Formula  Space group  Functional  Unit cell volume [Å³]  Number of atoms in the cell
ordered Sn₀.₆Ge₀.₄  Imm2  PET-OMat-S (machine-learned potential)  627.7  20